orthorhombic BaIBr (Pnma, #62)
functional: r2SCAN+rVV10
50 K vibrational entropy: 31.8 J/(mol K)
100 K vibrational entropy: 72.3 J/(mol K)
200 K vibrational entropy: 120.9 J/(mol K)
298 K vibrational entropy: 150.0 J/(mol K)
600 K vibrational entropy: 201.9 J/(mol K)
1000 K vibrational entropy: 240.0 J/(mol K)

orthorhombic Ca<sub>2</sub>MgRh<sub>2</sub> (Immm, #71)
functional: PBEsol+DMFT
coefficient of the T-linear term in the electronic heat capacity: 4.700 mJ/(mol K²)

monoclinic K<sub>3</sub>Cu<sub>2</sub>PuCl<sub>9</sub> (C2/m, #12)
functional: r2SCAN+U+rVV10
E<sub>hull</sub>: 59 meV atom⁻¹
density of states at the Fermi level: 0.29 per eV per atom
bare electronic specific heat coefficient γ: 10.3 mJ/(mol K²)
mass per unit volume: 3.46 g/cc
formation energy with SOC: -1.769 eV per atom

Zr2NiAs4 (P-4m2)
functional: PBEsol+DMFT
coefficient of the T-linear term in the electronic heat capacity: 5.201 mJ/(mol K²)

TiFe6Ga6 (Immm)
functional: r2SCAN
E<sub>hull</sub>: 0.0 meV atom⁻¹
cohesive energy E<sub>c</sub>: 4.04 eV per atom
density of states at the Fermi level: 0.42 per eV per atom
bare electronic specific heat coefficient γ: 13.0 mJ/(mol K²)
mass per unit volume: 7.48 g/cc

tetragonal MgCu<sub>5</sub>Al<sub>2</sub> (P4/mmm, #123)
functional: r2SCAN
E<sub>hull</sub>: 60 meV atom⁻¹
cohesive energy E<sub>c</sub>: 3.71 eV per atom
density of states at the Fermi level: 0.24 per eV per atom
bare electronic specific heat coefficient γ: 4.48 mJ/(mol K²)
mass per unit volume: 6.35 g/cc

orthorhombic CoIrGe (Pnma, #62)
functional: r2SCAN
E<sub>hull</sub>: 119 meV atom⁻¹
cohesive energy E<sub>c</sub>: 5.35 eV per atom
density of states at the Fermi level: 0.49 per eV per atom
bare electronic specific heat coefficient γ: 3.45 mJ/(mol K²)
mass per unit volume: 13.64 g/cc
formation energy with SOC: -0.091 eV per atom

Mg5Zn (Pmma)
functional: r2SCAN
E<sub>hull</sub>: 26 meV atom⁻¹
cohesive energy E<sub>c</sub>: 1.69 eV per atom
density of states at the Fermi level: 0.35 per eV per atom
bare electronic specific heat coefficient γ: 4.98 mJ/(mol K²)
mass per unit volume: 2.47 g/cc

alpha-LiMgN (F-43m, #216)
functional: PBEsol
wavenumber of the lowest-lying optical phonon at the Brillouin zone centre (negative if imaginary): 445.6 1/cm
linear CTE α<sub>avg</sub> (300 K): 13.16 ppm/°C
heat-capacity-weighted average of the mode Grüneisen parameters at 300 K: 1.396
constant-pressure heat capacity at 300 K: 55.23 J/(mol K)
S(298.15 K): 41.28 J/(mol K)

LaCo9Ga4 (I4/mcm)
functional: r2SCAN
E<sub>hull</sub>: 52 meV atom⁻¹
cohesive energy E<sub>c</sub>: 4.31 eV per atom
density of states at the Fermi level: 0.83 per eV per atom
bare electronic specific heat coefficient γ: 27.4 mJ/(mol K²)
mass per unit volume: 8.32 g/cc

tetragonal Ba<sub>2</sub>LuO<sub>4</sub> (I4/mmm, #139)
functional: r2SCAN
E<sub>hull</sub>: 48 meV atom⁻¹
cohesive energy E<sub>c</sub>: 5.81 eV per atom
density of states at the Fermi level: 0.61 per eV per atom
bare electronic specific heat coefficient γ: 10.01 mJ/(mol K²)
mass per unit volume: 6.96 g/cc

Ba3GeO (Pnma)
functional: r2SCAN+rVV10
constant-volume heat capacity (Cv, 50 K): 64.0 J/(mol K)
constant-volume heat capacity (Cv, 100 K): 97.0 J/(mol K)
constant-volume heat capacity (Cv, 200 K): 115.5 J/(mol K)
constant-volume heat capacity (Cv, 298 K): 120.5 J/(mol K)
constant-volume heat capacity (Cv, 600 K): 123.5 J/(mol K)
constant-volume heat capacity (Cv, 1000 K): 124.5 J/(mol K)

monoclinic CoPtSe<sub>4</sub> (C2/m, #12)
functional: r2SCAN+rVV10
E<sub>hull</sub>: 27 meV atom⁻¹
cohesive energy E<sub>c</sub>: 4.03 eV per atom
density of states at the Fermi level: 0.24 per eV per atom
bare electronic specific heat coefficient γ: 3.36 mJ/(mol K²)
mass per unit volume: 8.25 g/cc
formation energy with SOC: -0.374 eV per atom

La2CoCrO6 (R-3)
functional: r2SCAN+U
50 K vibrational entropy: 12 J/(mol K)
100 K vibrational entropy: 49 J/(mol K)
200 K vibrational entropy: 131 J/(mol K)
298 K vibrational entropy: 202 J/(mol K)
600 K vibrational entropy: 354 J/(mol K)
1000 K vibrational entropy: 476 J/(mol K)

Mn2RuSi (F-43m)
functional: r2SCAN
300 K volume: 12.89 Å^3/atom
mass density at 300 K: 7.70 g/cc
static-lattice bulk modulus: 146 GPa
inverse compressibility at 0 K: 144 GPa
inverse compressibility at 300 K: 142 GPa
C<sub>p</sub>(300 K): 94.4 J/(mol K)

Ba2CaIn2As4 (C2/m)
functional: r2SCAN+rVV10
50 K vibrational entropy: 59.4 J/(mol K)
100 K vibrational entropy: 155.7 J/(mol K)
200 K vibrational entropy: 288.9 J/(mol K)
298 K vibrational entropy: 374.4 J/(mol K)
600 K vibrational entropy: 528.3 J/(mol K)
1000 K vibrational entropy: 642.6 J/(mol K)